Calculated properties

Cs3AlO3 (cesium aluminum oxide) [P21/c, monoclinic]
functional: r2SCAN
electron effective mass along b: 0.46 m_e
m_e* (6° from [101]): 0.50 m_e
effective mass of electrons in the [10−1] direction: 0.57 m_e

Td-WTe2, at a temperature of 300 K
functional: r2SCAN+rVV10
median mean free path Λ of thermal energy carriers: 69 nm
median v_g (heat carriers): 2.0 km/s
thermal-conductivity-weighted median phonon lifetime: 26 ps

TiMn7Ca7SrO22 [Cm, monoclinic]
functional: r2SCAN+U
magnetic moment per atom: 0.45 μB per atom

Cu2O4Se-II
functional: r2SCAN+U
atomic volume: 12.6 Å³ per atom

AcIrBeN (actinium iridium beryllium nitride) [P4/nmm, tetragonal]
functional: r2SCAN
EFG asymmetry (Ac): 0.00
V_zz(Be): -0.83 ×10²¹ V/m²
EFG asymmetry (Be): 0.00
modulus of the beryllium nuclear quadrupole coupling e²Qq/h: 1.06 MHz
maximum beryllium nuclear quadrupole resonance (NQR) frequency: 0.530 MHz

beta-Ga2O3 [C2/m, monoclinic], copper substituting for gallium, 4i, frac. coords. 0.34 0 0.19, growth conditions minimizing the defect's E_form
functional: r2SCAN with HSE06 band edges
remark: further charges may be stable
E_form at the VBM (q = 0): 1.00 eV
E_form at the VBM (q = -1): 3.65 eV
E_form at the VBM (q = -2): 8.46 eV

Ba-Rh-Pd-Ag compound Ba8RhPdAg2 [P2/m, monoclinic]
functional: r2SCAN
mean net atomic charge of Ba from Bader analysis: 0.87 e
mean net atomic charge of Rh from Bader analysis: -2.02 e
mean net atomic charge of Pd from Bader analysis: -1.79 e
mean net atomic charge of Ag from Bader analysis: -1.57 e

Nb-Mo-Au compound Nb2MoAu [Fm-3m, cubic]
functional: HSE06
remark: without LO-TO splitting
ω_max(Γ): 212 cm⁻¹

SrAu2GaGe (strontium gold gallium germanide) [P4/nmm, tetragonal]
functional: r2SCAN
hyperbolic window width: 0.00 eV
absorptive part ε_2 of the interband dielectric function averaged from 800 to 2500 nm: 28

PtGeSeS2 [C2/m, monoclinic], at a temperature of 300 K
functional: r2SCAN+rVV10
κ-weighted median phonon group velocity for transport along the least conductive direction: 0.92 km/s
τ_median of heat carriers along the axis of smallest κ: 54 ps

ZrNiRhZn [I-4m2]
functional: r2SCAN
n(Zn 3d) per atom summed over filled states: 9.9
E_F-referenced center of mass of the occupied Zn 3d partial DOS: -7.35 eV

Zn4MgSeTe4 [Imm2, orthorhombic], uniaxial strain ∥ [001]: -2.4%
functional: PBEsol
lowest optical phonon frequency at Γ (imaginary shown as negative): 35.66 cm⁻¹

Fe-Pt compound Fe3Pt [Fm-3m, cubic]
functional: r2SCAN
ω_p: 6.25 eV
rms electron group velocity at E_F: 5.70 ×10⁵ m/s
ρ_0λ product: 9.96 ×10⁻¹⁶ Ω m²
current spin polarization: 77 %

Ag3Tl2BiO6 [C2/m], +1.6% biaxial strain in the (100) plane, other dimensions held
functional: vdW-DF-cx
calculated band gap: 1.06 eV

Ba-Sr-Mg compound Ba3SrMg [C2/m, monoclinic]
functional: r2SCAN
atomisation energy per atom: 1.92 eV atom⁻¹
density ρ: 3.18 g/cm³

amorphous Hf45Si34Al11Y10 oxide
functional: r2SCAN+rVV10
remark: a learned potential made the glass
electronic dielectric constant: 3.40
total static dielectric constant: 12.3